First-principles data

When Cu1 O8 Pb2 Pu1 (space group C2/m) is calculated with r2SCAN meta-GGA, the net magnetic moment μ is 0.00 μ_B/atom.
When O3 S1 Zn4 (space group I-42m) (temperature: 300 K) is calculated with r2SCAN meta-GGA, the frequency ω at which the normalized cumulative κ_L reaches 50% is 56 cm^-1 and the frequency ω at which the normalized cumulative κ_L reaches 90% is 138 cm^-1.